{"formula": "Co-Pd-Ni compound CoPdNi₅", "sg": "Imm2, no. 44", "xc": "PBEsol+DMFT", "Sommerfeld coefficient γ [mJ/(mol K²)]": 181.09}
{"formula": "Cr-Co-Ga compound CrCo₄Ga₃", "sg": "P4/mmm, no. 123", "case": "12 GPa", "xc": "PBEsol+DMFT", "Sommerfeld coefficient γ [mJ/(mol K²)]": 48.112}
{"formula": "Ni-Mg compound Ni₇Mg", "sg": "Fm3̄m, no. 225", "case": "(001) biaxial strain, ε = +1%", "xc": "PBEsol+DMFT", "Sommerfeld coefficient γ [mJ/(mol K²)]": 108.80}
{"formula": "Nb-Mo compound Nb₅Mo", "sg": "Cmmm, no. 65", "xc": "PBEsol+DMFT", "Sommerfeld coefficient γ [mJ/(mol K²)]": 17.904}
{"formula": "TiAg6Al5", "sg": "Cmmm", "case": "+1% biaxial strain in the (001) plane", "xc": "PBEsol+DMFT", "Sommerfeld coefficient γ [mJ/(mol K²)]": 14.69}
{"formula": "HfCoSi (hafnium cobalt silicide)", "sg": "Pnma, no. 62", "case": "under +3.6% shear between [001] and [100]", "xc": "PBEsol+DMFT", "Sommerfeld coefficient γ [mJ/(mol K²)]": 6.126}
{"formula": "HfMoP (hafnium molybdenum phosphide)", "sg": "P6̄2m, no. 189", "xc": "PBEsol+DMFT", "Sommerfeld coefficient γ [mJ/(mol K²)]": 2.736}
{"formula": "manganese aluminum boride MAB phase (Mn2AlB2)", "xc": "PBEsol+DMFT", "Sommerfeld coefficient γ [mJ/(mol K²)]": 17.170}
{"formula": "Ti3O", "sg": "R-3c", "xc": "PBEsol+DMFT", "Sommerfeld coefficient γ [mJ/(mol K²)]": 5.516}
{"formula": "NbV2C2", "sg": "R-3m", "xc": "PBEsol+DMFT", "Sommerfeld coefficient γ [mJ/(mol K²)]": 7.560}
{"formula": "Co-Au compound Co₇Au₂", "sg": "P3̄1m, no. 162", "xc": "PBEsol+DMFT", "Sommerfeld coefficient γ [mJ/(mol K²)]": 187.92}
{"formula": "HfV₃S₃Se₅", "sg": "P3m1, no. 156", "case": "in the HfSn₃S₃Se₅ lattice", "xc": "PBEsol+DMFT", "Sommerfeld coefficient γ [mJ/(mol K²)]": 217.9}
{"formula": "IrNiP (iridium nickel phosphide)", "sg": "P4/nmm, no. 129", "xc": "PBEsol+DMFT", "Sommerfeld coefficient γ [mJ/(mol K²)]": 0.651}
{"formula": "HfPdSi (hafnium palladium silicide)", "sg": "P6̄2m, no. 189", "xc": "PBEsol+DMFT", "Sommerfeld coefficient γ [mJ/(mol K²)]": 2.292}
{"formula": "MnFe₃Ge₄ (manganese iron germanide)", "sg": "R3, no. 146", "xc": "PBEsol+DMFT", "Sommerfeld coefficient γ [mJ/(mol K²)]": 61.456}
{"formula": "Zr-Ni-Rh compound ZrNiRh₂", "sg": "Pmmm, no. 47", "xc": "PBEsol+DMFT", "Sommerfeld coefficient γ [mJ/(mol K²)]": 14.692}
{"formula": "NbPd2Pt", "sg": "P4/mmm", "xc": "PBEsol+DMFT", "Sommerfeld coefficient γ [mJ/(mol K²)]": 16.220}
{"formula": "Sc-Ir-Fe-Ga compound ScIrFeGa", "sg": "F4̄3m, no. 216", "xc": "PBEsol+DMFT", "Sommerfeld coefficient γ [mJ/(mol K²)]": 36.452}
{"formula": "AuVS₂ (gold vanadium sulfide)", "sg": "R3̄m, no. 166", "case": "20 GPa", "xc": "PBEsol+DMFT", "Sommerfeld coefficient γ [mJ/(mol K²)]": 4.472}
{"formula": "ordered W₀.₇₅Mo₀.₂₅N", "sg": "P6̄m2, no. 187", "xc": "PBEsol+DMFT", "Sommerfeld coefficient γ [mJ/(mol K²)]": 2.540}
{"formula": "Ti₂Cr₂C₃ (titanium chromium carbide)", "sg": "C2/m, no. 12", "xc": "PBEsol+DMFT", "Sommerfeld coefficient γ [mJ/(mol K²)]": 15.862}
{"formula": "Ti-Mo-Co compound Ti₆MoCo₅", "sg": "Immm, no. 71", "xc": "PBEsol+DMFT", "Sommerfeld coefficient γ [mJ/(mol K²)]": 42.68}
{"formula": "TaFeNiGa", "sg": "I-4m2", "xc": "PBEsol+DMFT", "Sommerfeld coefficient γ [mJ/(mol K²)]": 16.268}
{"formula": "Nb2TaSiGe5", "sg": "C2", "case": "-2.4% biaxial strain in the (001) plane", "xc": "PBEsol+DMFT", "Sommerfeld coefficient γ [mJ/(mol K²)]": 10.836}